First-principles data

When Sn$_2$Se$_3$ (tin sesquiselenide) in R-3, #148 is calculated with PBEsol, the volume of the conventional unit cell (hexagonal axes, Z = 6) is 830.0 Å³.
When K16Na16SiO3(TeO3)15 in P3 is calculated with r2SCAN, the unit cell volume (Z = 1) is 1735 Å³.
We ran PBEsol on MgCd4O5 in I-4 and found that its volume of the unit cell is 305.8 Å³ and its number of atoms in the cell is 20.
We ran PBEsol on SrLa in P4/nmm and found that its unit cell volume (4 atoms) is 167.7 Å³.
When U$_2$NiCdSn$_2$ in P-6m2, #187 is calculated with PBEsol, the volume of the unit cell is 123.1 Å³, the number of atoms in the cell is 6 and the volume per atom is 20.52 Å³.
When Ga$_2$AlP$_3$ in C222, #21 is calculated with PET-OMAD-S (machine-learned potential), the unit-cell volume (24 atoms) is 485.5 Å³.
When Y$_3$Co in Pnma, #62 is calculated with PBEsol, the volume of the unit cell (16 atoms) is 395.2 Å³ and the volume per atom is 24.70 Å³.
We ran HSE06+D3(BJ) on FeTaCSe$_2$ in P3m1, #156 and found that its unit-cell volume is 73.15 Å³, its number of atoms in the cell is 5 and its volume per atom is 14.63 Å³.
We ran PET-MAD-S 1.6 (machine-learned potential) on Au$_6$LiAg in Cmmm, #65 and found that its unit cell volume (Z = 2) is 276.1 Å³.
We ran HSE06 on SnPO$_4$ in C2/m, #12 and found that its unit cell volume is 326.2 Å³ and its number of atoms in the cell is 24.
We ran PBEsol on In$_2$Ga$_5$P$_6$Sb in R3m, #160 and found that its cell volume V (hexagonal axes, 42 atoms) is 954.5 Å³ and its volume per atom is 22.73 Å³.
We ran PBE+D3 on In$_2$TeSe in R3m, #160 and found that its volume of the unit cell (hexagonal axes) is 401.9 Å³ and its number of formula units Z is 3.
When In$_2$GaP$_3$ in P3m1, #156 is calculated with GFN1-xTB (tight binding), the unit-cell volume (6 atoms) is 149.2 Å³ and the volume per atom is 24.87 Å³.
We ran r2SCAN+rVV10 on C$_7$H$_{12}$Ag$_3$N$_3$O$_6$S in P-1, #2 and found that its unit cell volume (Z = 2) is 626.6 Å³.
We ran r2SCAN on VPt$_2$N in R3m, #160 and found that its volume of the conventional unit cell (hexagonal axes, 12 atoms) is 154.1 Å³.
We ran PET-OMAD-S (machine-learned potential) on Ta2NbV3 in R-3m and found that its volume of the unit cell (hexagonal axes) is 277.8 Å³, its number of atoms in the cell is 18 and its volume per atom is 15.43 Å³.
We ran HSEsol on Cu$_{16}$Hg$_8$ThSi$_7$Te$_{32}$ in P-42m, #111 and found that its volume of the unit cell (64 atoms) is 1778 Å³.
When In$_5$Ga$_3$N$_4$As$_4$ in R3m, #160 is calculated with PBEsol, the volume of the unit cell (hexagonal axes) is 935.5 Å³ and the number of formula units Z is 3.
When In2Al2N3P in Cmm2 is calculated with PBEsol, the conventional cell volume is 238.4 Å³ and the number of atoms in the cell is 16.
We ran CHGNet 0.3.0 (machine-learned potential) on GeSi$_3$O$_8$ in P2/m, #10 and found that its volume of the unit cell (12 atoms) is 101.5 Å³.
We ran SG4 on Pt$_6$AgSb in Fm-3m, #225 and found that its volume of the conventional unit cell (Z = 4) is 502.4 Å³.
When NaMgVO$_4$ in Cmcm, #63 is calculated with PBEsol, the unit cell volume is 332.5 Å³ and the number of atoms in the cell is 28.
When NiAs-type beryllium selenide is calculated with r2SCAN, the unit cell volume (4 atoms) is 59.36 Å³.
We ran r2SCAN on Ir$_2$Pt$_4$Si$_5$ in P2$_1$/m, #11 and found that its cell volume is 330.2 Å³, its number of formula units Z is 2 and its volume per atom is 15.01 Å³.
When Sc2TiAlO in P4/mmm is calculated with PBEsol, the unit cell volume (Z = 1) is 76.84 Å³.
When LuScInN$_3$ in Imm2, #44 is calculated with PBEsol, the unit cell volume is 148.0 Å³ and the number of atoms in the cell is 12.
When Li2HfWO6 in R3 is calculated with r2SCAN+U, the cell volume (hexagonal axes, 30 atoms) is 318.6 Å³ and the volume per atom is 10.62 Å³.
We ran PBE on CoPtAl$_2$ in P4/mmm, #123 and found that its conventional cell volume (4 atoms) is 52.99 Å³ and its volume per atom is 13.25 Å³.
We ran PBEsol on MgO (magnesium oxide) in I4/m, #87 and found that its cell volume (Z = 8) is 226.2 Å³.
When Sc$_2$MnTiO$_6$ in R3, #146 is calculated with PBEsol, the unit cell volume (hexagonal axes) is 332.5 Å³ and the number of formula units Z is 3.
We ran PBE on YGaAlN3 in P21 and found that its volume of the conventional unit cell is 157.2 Å³ and its number of formula units Z is 2.
We ran r2SCAN on Ga$_2$PSb in P3m1, #156 and found that its volume of the conventional unit cell is 97.57 Å³ and its number of formula units Z is 1.